{"formula": "tetragonal La4Mg3Co", "sg": "P4/mmm, No. 123", "xc": "r²SCAN + spin-orbit coupling", "spin magnetization μ₀M [T]": 0.06}
{"formula": "monoclinic KCaVBr6", "sg": "C2/c, No. 15", "xc": "r²SCAN + spin-orbit coupling", "spin magnetization μ₀M [T]": 0.08}